crystal; symmetry; system; functional; result
tetragonal MnBe₃; I4/mmm, no. 139; double counting: fixed, bands: pbesol, kelvin: 300; PBEsol+DMFT at 300 K with a fixed double counting, paramagnetic; "paramagnet's gap by DMFT 0.0 eV; mass enhancement by DMFT 2.45; electronic heat capacity coefficient γ by DMFT, per formula unit 14.0 mJ/(mol K²); paramagnet's largest lasting local moment along one axis by DMFT 0.61 μB; largest instantaneous local moment along one axis by DMFT 1.81 μB"
Fe3Au; Pm-3m; -; PBEsol+DMFT at 600 K with a fixed double counting, paramagnetic; "paramagnet's gap by DMFT 0.0 eV; largest instantaneous local moment along one axis by DMFT 2.63 μB; paramagnet's largest lasting local moment along one axis by DMFT 2.29 μB"
cubic Hf₃VPd₄Sn₄; P4̄3m, no. 215; double counting: fixed, bands: pbesol, kelvin: 600; PBEsol+DMFT at 600 K with a fixed double counting, paramagnetic; "paramagnet's gap by DMFT 0.0 eV; mass enhancement by DMFT 2.41; electronic heat capacity coefficient γ by DMFT, per formula unit 60.0 mJ/(mol K²); paramagnet's largest lasting local moment along one axis by DMFT 1.78 μB; largest instantaneous local moment along one axis by DMFT 2.56 μB"
tetragonal CrRu₂Rh₂; I4/mmm, no. 139; -; PBEsol+DMFT at 600 K with a fixed double counting, paramagnetic; "paramagnet's gap by DMFT 0.0 eV; mass enhancement by DMFT 1.69; electronic heat capacity coefficient γ by DMFT, per formula unit 23.3 mJ/(mol K²); instantaneous local moment by DMFT 2.53 μB; lasting local moment by DMFT 1.35 μB"
cubic Sr₃Ni₄In₄; I4̄3m, no. 217; -; r2SCAN+DMFT at 600 K with a fixed double counting, paramagnetic; "paramagnet's gap by DMFT 0.0 eV; mass enhancement by DMFT 1.21; electronic heat capacity coefficient γ by DMFT, per formula unit 15.5 mJ/(mol K²); largest instantaneous local moment along one axis by DMFT 0.98 μB; paramagnet's largest lasting local moment along one axis by DMFT 0.06 μB"
cubic ReCo₂; Fd3̄m, no. 227; double counting: fixed, bands: r2scan, kelvin: 600; r2SCAN+DMFT at 600 K with a fixed double counting, paramagnetic; "paramagnet's gap by DMFT 0.0 eV; mass enhancement by DMFT 1.42; electronic heat capacity coefficient γ by DMFT, per formula unit 17.5 mJ/(mol K²); lasting local moment by DMFT 0.31 μB; instantaneous local moment by DMFT 1.472 μB"
Mn5ZnGa4; P4/mmm; j: 0.38, double counting: fixed, bands: pbesol, kelvin: 600; PBEsol+DMFT at 600 K with J = 0.38 eV and a fixed double counting, paramagnetic; "paramagnet's gap by DMFT 0.0 eV; paramagnet's largest lasting local moment along one axis by DMFT 1.75 μB; largest instantaneous local moment along one axis by DMFT 2.40 μB"
hexagonal Pd₆Cu₇; P6₃/mmc, no. 194; -; r2SCAN+DMFT at 600 K with a fixed double counting, paramagnetic; "paramagnet's gap by DMFT 0.0 eV; mass enhancement by DMFT 1.00; electronic heat capacity coefficient γ by DMFT, per formula unit 5.3 mJ/(mol K²); largest instantaneous local moment along one axis by DMFT 0.55 μB; paramagnet's largest lasting local moment along one axis by DMFT 0.00 μB"